{"formula": "trigonal BaLaPt2Sb2", "sg": "P-3m1", "xc": "r2SCAN+rVV10", "remark": "metallic, and in good metals electrons carry most of the heat", "K/G": 2.63, "longitudinal wave velocity [km s⁻¹]": 3.62, "transverse sound velocity [km s⁻¹]": 1.82, "Debye-averaged speed of sound [km s⁻¹]": 2.04, "θ_Debye [K]": 202, "κph,min [W m⁻¹ K⁻¹]": 0.44}
{"formula": "tetragonal Zr3Te2", "sg": "I4/mmm", "xc": "r2SCAN+rVV10", "CIE L*": 69, "CIELAB a* (+ red, − green)": -2, "CIE 1976 b* coordinate": -4, "C*": 5}
{"formula": "CaPd2In", "sg": "P63/mmc", "xc": "r2SCAN meta-GGA", "DOS at EF [per eV per atom]": 0.41}
{"formula": "hexagonal Zr2Se3Te", "sg": "P-6m2", "xc": "rMS-RPBEl", "remark": "doubtful: it includes the strain energy of another functional's geometry", "ΔEf [eV per atom]": -1.07}
{"formula": "rhombohedral BaLa2SnO6", "sg": "R-3", "xc": "GW (G0W0 from HSE06)", "calculated direct gap Eg,dir [eV]": 6.022}
{"formula": "Hf3PtSe6Te2", "sg": "P2/m", "xc": "rVV10", "lowest zone-centre optic mode frequency (negative when imaginary) [1/cm]": -76.52}
{"formula": "hexagonal Sc4C2BiSb", "sg": "P-6m2", "xc": "r2SCAN meta-GGA", "unscreened plasma energy of the conduction electrons [eV]": 4.39, "minimum Drude plasma frequency over polarization directions [eV]": 1.02, "lowest plasmon energy [eV]": 14.38, "solar energy absorption of an opaque layer [%]": 45, "light transmittance τv of a 10 nm layer [%]": 31, "hyperbolic spectral bandwidth Δ(ħω) [eV]": 0.20}
{"formula": "hexagonal Nb4B2SnTe", "sg": "P-6m2", "case": "-1.2% uniaxial strain along [11-20]", "xc": "MACE-MPA-0 (machine-learned potential)", "E(ε) − E(0) [meV atom⁻¹]": 1.401, "uniaxial stress (+ tensile, − compressive) [GPa]": -2.310}
{"formula": "monoclinic CaPb4Se3S2", "sg": "Cm", "xc": "DFT (PBEsol)", "volume per atom [A^3/atom]": 26.8}
{"formula": "tetragonal Co4Ga3Al", "sg": "P4/mmm", "xc": "r2SCAN meta-GGA", "rms vibrational amplitude of cobalt in the c direction at 298 K [angstrom]": 0.064, "root-mean-square displacement of cobalt perpendicular to the c axis at 298 K [angstrom]": 0.066, "rms vibrational amplitude of gallium in the c direction at 298 K [angstrom]": 0.063, "root-mean-square displacement of gallium perpendicular to the c axis at 298 K [angstrom]": 0.064, "rms vibrational amplitude of aluminum in the c direction at 298 K [angstrom]": 0.063, "root-mean-square displacement of aluminum perpendicular to the c axis at 298 K [angstrom]": 0.065}
{"formula": "tetragonal Al2SbAs", "sg": "I-42d", "xc": "HSE06 with spin–orbit coupling", "intrinsic conductivity normalised by the relaxation time τ at 900 K [×10¹⁸ per Ω m s]": 0.00024}
{"formula": "tetragonal CdAu2F8", "sg": "P4/mcc", "case": "at 300 K", "xc": "r2SCAN meta-GGA", "frequency below which phonons contribute 50% of κL in 100 nm grains [1/cm]": 40, "frequency below which phonons contribute 90% of κL in 100 nm grains [1/cm]": 139}
{"formula": "Cu2CdSnS4(001) [I-42m] on AlInP2(001) [P-4m2] [zincblende (100)]", "xc": "r2SCAN+rVV10 with HSE06 band edges", "VBO (Cu2CdSnS4 − AlInP2) [eV]": -0.68, "CBO (Cu2CdSnS4 − AlInP2) [eV]": -1.79}
{"formula": "tetragonal RbPN2", "sg": "I4/mcm", "xc": "DFT (PBEsol)", "remark": "doubtful", "static dielectric constant ε0": 6.9}
{"formula": "triclinic Cr4Al11", "sg": "P-1", "case": "+2.4% uniaxial strain along [100]", "xc": "DFT (PBEsol)", "lattice parameter a [angstrom]": 5.159, "lattice constant b [angstrom]": 5.101, "unit-cell edge length c [angstrom]": 8.826, "ρ_calc [g/cm^3]": 3.823, "mean NN distance [angstrom]": 2.507, "shortest Al–neighbor distance in the first coordination shell [angstrom]": 2.457}
{"formula": "orthorhombic Ti2S", "sg": "Pnnm", "xc": "r2SCAN meta-GGA", "root-mean-square displacement of Ti along one axis at 0 K [angstrom]": 0.040, "root-mean-square displacement of S along one axis at 0 K [angstrom]": 0.044}
{"formula": "YCuTeS", "sg": "P21/c", "xc": "r2SCAN meta-GGA", "volume per atom [A^3/atom]": 21.8}
{"formula": "tetragonal Li5AgIn4Al2Te12(110) surface", "sg": "I-4", "xc": "r2SCAN meta-GGA", "γ_surf [J m⁻²]": 0.35}
{"formula": "orthorhombic RuAsP", "sg": "Pmn21", "case": "S_P defect, in the growth that favours it most", "xc": "r2SCAN with HSE06 band edges", "remark": "further charges may be stable", "defect formation energy of the +1 charge state for EF at the valence band edge [eV]": -0.33}
{"formula": "Heusler Co2FeSi", "case": "dilute Sb solute", "xc": "r2SCAN meta-GGA", "remark": "it replaces Si", "solution energy E_sol at solute saturation [eV]": 1.42, "solute misfit volume [Å³ per solute atom]": 10.1}
{"formula": "rhombohedral Ca2AcBiO6", "sg": "R3", "xc": "r2SCAN meta-GGA", "5f orbital population per Ac atom (occupied states)": 0.5, "mean energy of the filled actinium 5f states measured from the valence band edge [eV]": -1.32, "2p orbital population per O atom (occupied states)": 5.1, "mean energy of the filled oxygen 2p states measured from the valence band edge [eV]": -1.33}
{"formula": "monoclinic EuAl3(BO3)4(110) surface", "sg": "C2", "case": "outermost layer O, subsurface O, B and O and, on the other side, outermost layer O, subsurface O and Al", "xc": "r2SCAN meta-GGA", "average surface energy [J m⁻²]": 0.93, "filled surface-state level above Ev [eV]": 0.42, "mean direction-averaged surface stress (tensile positive) [N/m]": 2.7}
{"formula": "KAg2Te2", "sg": "I4/mmm", "case": "neutral Ag vacancy", "xc": "r2SCAN+rVV10", "vacancy-induced change in total magnetic moment [Bohr magnetons]": 0.00}
{"formula": "CaAg2CuF6", "sg": "P21/c", "xc": "r2SCAN+U", "Cu magnetic moment [Bohr magnetons]": 0.82}